compound & space group & theory & result \\
\hline
CoMnO$_{3}$ & R$\bar{3}$ & r2SCAN meta-GGA & shear modulus 88 GPa; Young's modulus 231 GPa \\
CsCu$_{3}$Co$_{4}$Ge$_{2}$O$_{12}$ & Amm2 & r²SCAN+U & shear modulus 40 GPa; Young's modulus 106 GPa \\
ZrAl$_{8}$C$_{7}$ & R$\bar{3}$m & r2SCAN meta-GGA & shear modulus 132 GPa; Young's modulus 317 GPa; Poisson ratio 0.20; density 3.48 g/cm³; hydrostatic bulk modulus 179 GPa; universal anisotropy index 0.13 \\
Li$_{3}$Al$_{2}$VO$_{6}$ & C2/m & r2SCAN meta-GGA & shear modulus 88 GPa; Young's modulus 220 GPa \\
Hf$_{2}$ZrSnN & Cmcm & r2SCAN meta-GGA & shear modulus 63.2 GPa; Young's modulus 167 GPa; Poisson ratio 0.32; density 10.8 g/cm³; hydrostatic bulk modulus 153 GPa; universal anisotropy index 1.5 \\
C$_{11}$H$_{12}$ClN$_{3}$O & P$\bar{1}$ & r²SCAN+rVV10 & shear modulus 6.4 GPa; Young's modulus 16.8 GPa; Poisson ratio 0.32; density 1.53 g/cm³; hydrostatic bulk modulus 14.2 GPa; universal anisotropy index 4.6 \\
MnCo5Ga4 & R-3m & r2SCAN meta-GGA & shear modulus 75 GPa; Young's modulus 198 GPa \\
Mg$_{3}$Au$_{4}$In & P4/mmm & r2SCAN meta-GGA & shear modulus 27.2 GPa; Young's modulus 74.4 GPa; Poisson ratio 0.37; density 11.2 g/cm³; hydrostatic bulk modulus 95.3 GPa; universal anisotropy index 3.3 \\
Pd$_{5}$CuAl$_{6}$ & Cmmm & r2SCAN meta-GGA & shear modulus 59.9 GPa; Young's modulus 160 GPa; Poisson ratio 0.34; density 7.48 g/cm³; hydrostatic bulk modulus 165 GPa; universal anisotropy index 1.8 \\
Y$_{2}$Ni$_{3}$RhGe$_{4}$ & P$\bar{4}$m2 & r2SCAN meta-GGA & shear modulus 61.0 GPa; Young's modulus 159 GPa; Poisson ratio 0.31; density 7.70 g/cm³; hydrostatic bulk modulus 137 GPa; universal anisotropy index 0.30 \\
LaInBiAs & P2$_{1}$/m & r²SCAN+rVV10 & shear modulus 32 GPa; Young's modulus 81 GPa \\
AgTeSe & R3m & r²SCAN+rVV10 & shear modulus 9.5 GPa; Young's modulus 27.0 GPa; Poisson ratio 0.42; density 6.38 g/cm³; hydrostatic bulk modulus 50.4 GPa; universal anisotropy index 1.5 \\
Mg$_{6}$VO$_{8}$ & Fm$\bar{3}$m & r²SCAN+U & shear modulus 94.9 GPa; Young's modulus 235 GPa; Poisson ratio 0.24; density 3.64 g/cm³; hydrostatic bulk modulus 150 GPa; universal anisotropy index 0.65 \\
CaMgGe2O6 & C2/c & r2SCAN meta-GGA & shear modulus 58.6 GPa; Young's modulus 148 GPa; Poisson ratio 0.27; density 4.28 g/cm³; hydrostatic bulk modulus 103 GPa; universal anisotropy index 0.36 \\
CaZr$_{7}$Ta$_{8}$C$_{16}$ & P$\bar{1}$ & r2SCAN meta-GGA & shear modulus 204 GPa; Young's modulus 490 GPa \\
InBi$_{4}$ & C2/m & r²SCAN+rVV10 & shear modulus 6.0 GPa; Young's modulus 16.8 GPa; Poisson ratio 0.40; density 9.39 g/cm³ \\